Computed values

Formula & Symmetry & Method & Result \\
\hline
Li$_{3}$RhH$_{6}$ & Pnma, #62 & r²SCAN shifted to the HSE06 gap & refractive index n$_{a}$ at 589 nm 2.10; n$_{b}$(589 nm) 2.12; refractive index for 589 nm light polarised parallel to the c-axis 2.03 \\
HgFe2S2 & I4/mmm & r²SCAN+rVV10 shifted to the HSE06 gap & n$_{⊥c}$ (λ = 589 nm) 3.80; refractive index for 589 nm light polarised parallel to the c-axis 2.75 \\
MgHfSe$_{3}$ & Cmc2$_{1}$, #36 & r²SCAN+rVV10 shifted to the HSE06 gap & refractive index n$_{a}$ at 589 nm 3.26; n$_{b}$(589 nm) 2.85; refractive index for 589 nm light polarised parallel to the c-axis 3.11 \\
C$_{2}$H$_{4}$CdCl$_{2}$N$_{4}$ & P2$_{1}$/c, #14 & r²SCAN+rVV10 shifted to the HSE06 gap & refractive index at 589 nm normal to the bc plane 1.68; n$_{b}$(589 nm) 1.78; refractive index for 589 nm light polarised parallel to the c-axis 1.99 \\
Rb$_{2}$NiPd$_{2}$S$_{4}$ & Fmmm, #69 & r²SCAN shifted to the HSE06 gap & refractive index n$_{a}$ at 589 nm 2.84; n$_{b}$(589 nm) 2.72; refractive index for 589 nm light polarised parallel to the c-axis 2.80 \\
diindium pentatelluride (In$_{2}$Te$_{5}$) & C2/m, #12 & r²SCAN+rVV10 shifted to the HSE06 gap & 589 nm refractive index for polarization 60° off the c-axis 3.71; index of refraction at 25° to the a-axis for a wavelength of 589 nm 5.04; n$_{b}$(589 nm) 6.28 \\
CsAgO & I4/mmm & r²SCAN+rVV10 shifted to the HSE06 gap & n$_{⊥c}$ (λ = 589 nm) 2.11; refractive index for 589 nm light polarised parallel to the c-axis 1.93 \\
CsHgBr2F & P21/m & r²SCAN+rVV10 shifted to the HSE06 gap & 589 nm refractive index for polarization 37° off the c-axis 1.84; index of refraction at 51° to the a-axis for a wavelength of 589 nm 1.98; n$_{b}$(589 nm) 1.98 \\